{"compound": "Rb3Ag3MgBr8", "space_group": "R-3m", "method": "HSE06", "theoretical minimum direct band gap [eV]": 3.87, "theoretical band gap with SOC [eV]": 3.70}
{"compound": "CaIn2As2", "space_group": "P6_3/mmc", "method": "r2SCAN+rVV10", "V/N [Å³ per atom]": 26}
{"compound": "RbPt4O8", "space_group": "R-3m", "method": "r²SCAN", "absolute value of the spin moment μS at the Pt site (SOC included) [Bohr magnetons]": 0.13, "total spin mag. moment incl. SO coupling [μB per formula unit]": 0.99}
{"compound": "Pd4CoNi", "space_group": "P4/nmm", "method": "OFR2", "net magnetization [μB/atom]": 0.7}
{"compound": "LaPd3Zn2", "space_group": "P6/mmm", "method": "r²SCAN", "V/N [Å³ per atom]": 18}
{"compound": "Ba2BeH6", "space_group": "P-3m1", "method": "r2SCAN+SOC", "energy separation of the spin-split valence bands [meV]": 0.00, "spin-splitting parameter α of the valence band [eV Å]": 0.00, "spin splitting ΔCB [meV]": 0.00, "spin-splitting coefficient α for conduction electrons [eV Å]": 0.00}
{"compound": "YNpO4(OH)2", "space_group": "P-1", "method": "r²SCAN", "O 2p orbital occupancy per atom": 4.6, "centre of gravity of the occupied O 2p states with respect to the top of the valence band [eV]": -2.34, "H 1s orbital occupancy per atom": 0.3, "centre of gravity of the occupied H 1s states with respect to the top of the valence band [eV]": -5.32}
{"compound": "tetragonal TaO2(110)/tetragonal AgLaOS(001) junction", "method": "r2SCAN+rVV10", "d_min (film–substrate) [Å]": 2.29, "interface dipole barrier [eV]": -0.60}
{"compound": "Zr6IrTe2", "space_group": "P31m", "system": "neutral Ir-on-Te antisite, 27-atom cell", "method": "PBEsol", "density of states N(E) averaged over approximately EF ± 0.4 eV [states/eV per atom]": 0.838}
{"compound": "S68Te17Ge15 glass", "method": "r²SCAN", "remark": "a learned potential made the glass", "dielectric constant κ (static)": 8.095}
{"compound": "CaYCuSe3", "space_group": "Cmcm", "method": "r2SCAN+SOC", "undoped conductivity σ along lattice vector a divided by scattering time τ at 600 K [×10¹⁸ per Ω m s]": 3.5e-05, "undoped conductivity σ along lattice vector a divided by scattering time τ at 900 K [×10¹⁸ per Ω m s]": 0.0044, "undoped conductivity σ along lattice vector b divided by scattering time τ at 600 K [×10¹⁸ per Ω m s]": 1.2e-05, "undoped conductivity σ along lattice vector b divided by scattering time τ at 900 K [×10¹⁸ per Ω m s]": 0.0014, "undoped conductivity σ along lattice vector c divided by scattering time τ at 600 K [×10¹⁸ per Ω m s]": 2e-05, "undoped conductivity σ along lattice vector c divided by scattering time τ at 900 K [×10¹⁸ per Ω m s]": 0.0021}
{"compound": "Ni6Co3Cu2Al", "space_group": "Immm", "method": "r²SCAN", "net magnetization [μB/atom]": 0.7}
{"compound": "Mg3HgSe4", "space_group": "P-43m", "system": "holes", "method": "r2SCAN+SOC", "S (300 K, doping 1e+18 cm⁻³) [μV K⁻¹]": 584, "S (300 K, doping 1e+19 cm⁻³) [μV K⁻¹]": 388, "S (300 K, doping 1e+20 cm⁻³) [μV K⁻¹]": 201, "S (300 K, doping 1e+21 cm⁻³) [μV K⁻¹]": 75}
{"compound": "Y8FeSb3Te4", "space_group": "R-3m", "method": "GAM", "density of states N(E) averaged over approximately EF ± 0.4 eV [states/eV per atom]": 0.552}
{"compound": "Be2Sn2As3P", "space_group": "C2", "system": "Sn-site Sb, in the growth regime where the defect forms most readily", "method": "r2SCAN with HSE06 band edges", "formation energy E_f of the defect with charge +1 for a Fermi level at the top of the valence band [eV]": 0.48, "formation energy E_f of the defect with charge 0 for a Fermi level at the top of the valence band [eV]": 1.44, "formation energy E_f of the defect with charge -1 for a Fermi level at the top of the valence band [eV]": 3.04}
{"compound": "Ir2CoSi", "space_group": "Cmcm", "method": "r²SCAN", "N(EF) with SOC [per eV per atom]": 0.55, "spin-orbit-corrected cohesive energy E_coh [eV/atom]": 5.81}
{"compound": "NaFe2Mo2O8(OH)·H2O", "space_group": "Cm", "method": "r²SCAN", "remark": "the magnetic order is undecided", "net magnetization [μB/atom]": 0.0}
{"compound": "Ge6SSe4Te", "space_group": "P3m1", "method": "PBEsol", "remark": "doubtful: the gap is so narrow that the bands may be inverted", "me* [mₑ]": 0.14}
{"compound": "Ir3Se8", "space_group": "R-3", "method": "r²SCAN", "bare intraband plasma frequency ħω_p [eV]": 2.18, "unscreened plasma energy (minimum over polarisation directions) [eV]": 1.12, "percentage of solar radiation absorbed by an opaque slab [%]": 59, "visible light transmittance of a 10 nm film [%]": 26, "mean ε2 over 800–2500 nm (interband only, no Drude term)": 5.2}
{"compound": "PbZn5S4Te2", "space_group": "Cm", "method": "r²SCAN", "frequency of the lowest Γ-point optical mode (negative values denote imaginary frequencies) [cm^-1]": 28.82}
{"compound": "Cs3SrMn2F9", "space_group": "P-3m1", "method": "r2SCAN+U", "average partial charge on cesium by Bader partitioning [e]": 0.91, "average partial charge on strontium by Bader partitioning [e]": 1.69, "average partial charge on manganese by Bader partitioning [e]": 1.64, "average partial charge on fluorine by Bader partitioning [e]": -0.86}
{"compound": "C4H6N4O", "space_group": "P2_1/c", "method": "r2SCAN+rVV10 shifted to the HSE06 gap", "E_onset (direct absorption, α = 1/μm) [eV]": 4.70, "theoretical offset of the absorption onset above the band gap [eV]": 0.08, "E_onset (direct absorption, α = 10/μm) [eV]": 4.91, "direct contribution to the absorption coefficient at 589 nm [per μm]": 0.00, "limiting efficiency of a 0.5-micrometre-thick solar cell based on the direct absorption spectrum [%]": 0.0}
{"compound": "farringtonite Mg3(PO4)2", "space_group": "P2_1/c", "system": "holes", "method": "HSE06+SOC", "remark": "The holes are so heavy that they may hop rather than move in bands, which the calculation assumes", "maximum PF/τ at room temperature [×10¹⁰ W/(m K² s)]": 14, "maximum PF/τ at 600 K [×10¹⁰ W/(m K² s)]": 18, "maximum PF/τ at 900 K [×10¹⁰ W/(m K² s)]": 16}
{"compound": "Cu3In", "space_group": "I4/mmm", "method": "r2SCAN+SOC", "remark": "doubtful: it includes the strain energy of another functional's geometry", "formation energy per atom [eV/atom]": 0.0}
{"compound": "EuMoO4F", "space_group": "P2_1/c", "method": "r²SCAN", "ratio of bulk modulus to shear modulus": 2.27, "longitudinal wave velocity [km s⁻¹]": 4.84, "transverse acoustic velocity [km s⁻¹]": 2.55, "Debye-averaged speed of sound [km s⁻¹]": 2.85, "Debye temperature θD [K]": 348, "κph,min [W/m·K]": 0.93}
{"compound": "BaRu2Ge2(111)", "space_group": "Fddd", "system": "top layer Ba, then Ge", "method": "r²SCAN", "work function φ [eV]": 2.9}
{"compound": "SnCdHgZnS4", "space_group": "Pm", "method": "r²SCAN", "static dielectric constant κ": 9}
{"compound": "La3RhAl", "space_group": "C2/m", "method": "r²SCAN", "bulk elastic modulus [GPa]": 43}
{"compound": "Mo2Ni6Rh", "space_group": "C2/m", "method": "r²SCAN", "Mo 4d partial density of states at the Fermi level per eV per Mo atom": 0.63, "Ni 3d partial density of states at the Fermi level per eV per Ni atom": 0.48, "Rh 4d partial density of states at the Fermi level per eV per Rh atom": 0.60}
{"compound": "half-Heusler NaZnSb", "space_group": "F-43m", "method": "PET-OMat-S (machine-learned potential)", "polycrystalline longitudinal sound velocity [km s⁻¹]": 3.787, "transverse sound velocity vt of the polycrystalline aggregate [km s⁻¹]": 2.207, "Debye temperature ΘD from the average sound velocity [K]": 252.2}
{"compound": "Mn2Al", "space_group": "I4/mmm", "method": "r²SCAN", "site magnetic moment (max.) [Bohr magnetons]": 3.12, "net magnetization [T]": 0.00, "magnitude of the spin polarization at the Fermi level [%]": 0.00, "magnetic energy difference ΔE = E_other − EFM (lowest-energy other order) [meV per magnetic atom]": -41.1}
{"compound": "Ru5Rh", "space_group": "Cm", "method": "r²SCAN", "crystallographic density Dx [g/cm^3]": 12.45, "signed distance to the hull of all other phases (positive above) [meV per atom]": 7, "cohesive energy Ec [eV/atom]": 6.15, "electronic density of states at the Fermi level N(EF) [per eV per atom]": 0.82}